## ordered Mg<sub>0.25</sub>Cd<sub>0.75</sub>Te [#8]
PBEsol results
conventional cell volume: 539.8 Å³
number of atoms in the cell: 16

## Ga-Sn compound Ga<sub>5</sub>Sn [#71]
r2SCAN results
unit-cell volume (Z = 2): 240.8 Å³

## FeIn3 [P42/mnm]
PBEsol results
conventional cell volume (16 atoms): 326.5 Å³

## Zn<sub>2</sub>SSe [#160]
PBEsol results
cell volume (hexagonal axes): 248.6 Å³
number of formula units Z: 3

## YbNi4Cd [F-43m]
r2SCAN+SOC results
unit-cell volume: 332.0 Å³
number of atoms in the cell: 24

## ordered Ba<sub>0.5</sub>Sr<sub>0.5</sub>CrO<sub>3</sub> [#225]
PBEsol results
unit-cell volume: 453.1 Å³
number of atoms in the cell: 40

## Au-Cu-Sn compound AuCu<sub>2</sub>Sn [#59]
PBEsol results
volume of the conventional unit cell: 123.3 Å³
number of formula units Z: 2

## Sr2Si5N8 [Pmn21]
PBEsol results
unit-cell volume (30 atoms): 363.9 Å³
volume per atom: 12.13 Å³

## Zr5Pb3Sn [P63/mcm]
r2SCAN results
volume of the conventional unit cell: 415.1 Å³
number of formula units Z: 2

## LiOH [#129]
rev-vdW-DF2 results
remark: doubtful: two programs disagree under rev-vdW-DF2
cell volume: 53.17 Å³
number of formula units Z: 2

## Ta5Zn [P4/mmm]
r2SCAN results
unit cell volume: 103.8 Å³
number of atoms in the cell: 6

## tantalum niobium sulfide (TaNbS<sub>5</sub>) [#31]
PBE results
unit-cell volume (Z = 2): 449.7 Å³
volume per atom: 32.12 Å³

## NbTiSiGe [#25]
PBE results
cell volume V (4 atoms): 64.06 Å³

## CdTlKSiS<sub>4</sub> [#23]
HSE06 results
unit cell volume: 398.8 Å³
number of formula units Z: 2

## bismuth telluride (BiTe) [#225]
SCAN results
volume of the conventional unit cell: 265.1 Å³
number of atoms in the cell: 8
volume per atom: 33.14 Å³

## NaLi2V3O6 [Cm]
PBEsol results
unit cell volume: 205.8 Å³
number of atoms in the cell: 24

## potassium cerium cobalt oxide (K<sub>2</sub>Ce<sub>2</sub>CoO<sub>6</sub>) [#12]
r2SCAN+U results
unit cell volume (Z = 2): 382.6 Å³
volume per atom: 17.39 Å³

## scandium titanium oxide (Sc<sub>2</sub>Ti<sub>3</sub>O<sub>9</sub>) [#15]
r2SCAN results
conventional cell volume: 611.0 Å³
number of atoms in the cell: 56
volume per atom: 10.91 Å³

## HgPbCd<sub>2</sub>STe<sub>3</sub> [#6]
rSCAN results
unit cell volume (Z = 1): 284.4 Å³

## scandium nickel arsenide (Sc<sub>2</sub>NiAs) [#38]
LDA results
unit cell volume: 132.3 Å³
number of atoms in the cell: 8

## Ta-Pd compound TaPd<sub>2</sub> [#71]
r2SCAN results
cell volume: 93.28 Å³
number of atoms in the cell: 6

## PtAuIn2 [P-3m1]
OFR2 results
unit-cell volume (4 atoms): 84.03 Å³

## titanium vanadium silicide (Ti<sub>2</sub>VSi<sub>6</sub>) [#21]
PET-OMat-S (machine-learned potential) results
unit cell volume: 246.1 Å³
number of atoms in the cell: 18

## calcium silicide (CaSi<sub>2</sub>) [#139]
PBEsol results
conventional cell volume: 133.1 Å³
number of atoms in the cell: 6
volume per atom: 22.19 Å³